{"formula": "Ti5Al2C3", "sg": "R-3m, No. 166", "xc": "phonons alone in r2SCAN, at 300 K", "r2SCAN electron mean free path at 300 K, including any spin-orbit correction [nm]": 12.2, "resistivity due to phonon scattering at 300 K, calculated with the r2SCAN functional and any correction for spin-orbit interaction [uOhm cm]": 15.58}
{"formula": "Hf3BN2", "sg": "Immm, No. 71", "xc": "the Boltzmann equation for a metal (on r2SCAN's electron-phonon coupling, with PBEsol's spin-orbit correction)", "r2SCAN electron mean free path at 300 K, including any spin-orbit correction [nm]": 9.1, "ρph(300 K) [uOhm cm]": 16.59, "electrical resistivity of a square nanowire 8 nm wide at 300 K (r2SCAN, with any SOC correction) [uOhm cm]": 22.1, "Drude relaxation time at 300 K (r2SCAN, with any spin-orbit correction) [fs]": 10.7, "r2SCAN electrical resistivity anisotropy ratio (max/min, including any SOC correction)": 1.43, "phonon-limited resistivity at 300 K along the most conductive direction (r2SCAN, with any spin-orbit correction) [uOhm cm]": 13.89}
{"formula": "Na5Ca2", "sg": "I4/mmm, No. 139", "xc": "phonons alone in r2SCAN, at 300 K", "remark": "relaxed again to a c axis 7% shorter than its try's", "r2SCAN electron mean free path at 300 K, including any spin-orbit correction [nm]": 31.6, "resistivity due to phonon scattering at 300 K, calculated with the r2SCAN functional and any correction for spin-orbit interaction [uOhm cm]": 5.31}
{"formula": "Sc5S6", "sg": "C2/m, No. 12", "xc": "phonons alone in r2SCAN, at 300 K", "r2SCAN electron mean free path at 300 K, including any spin-orbit correction [nm]": 5.8, "resistivity due to phonon scattering at 300 K, calculated with the r2SCAN functional and any correction for spin-orbit interaction [uOhm cm]": 28.67}
{"formula": "Zr6Bi2P", "sg": "P-62m, No. 189", "xc": "the Boltzmann equation for a metal (on r2SCAN's electron-phonon coupling, with PBEsol's spin-orbit correction)", "r2SCAN electron mean free path at 300 K, including any spin-orbit correction [nm]": 2.1, "resistivity due to phonon scattering at 300 K, calculated with the r2SCAN functional and any correction for spin-orbit interaction [uOhm cm]": 146.47, "electrical resistivity of a square nanowire 8 nm wide at 300 K (r2SCAN, with any SOC correction) [uOhm cm]": 111.3, "Drude relaxation time at 300 K (r2SCAN, with any spin-orbit correction) [fs]": 6.8, "r2SCAN electrical resistivity anisotropy ratio (max/min, including any SOC correction)": 1.99, "phonon-limited resistivity at 300 K along the most conductive direction (r2SCAN, with any spin-orbit correction) [uOhm cm]": 97.83}
{"formula": "Sc5Si2S3", "sg": "Cmmm, No. 65", "xc": "phonons alone in r2SCAN, at 300 K", "r2SCAN electron mean free path at 300 K, including any spin-orbit correction [nm]": 6.8, "ρph(300 K) [uOhm cm]": 32.90}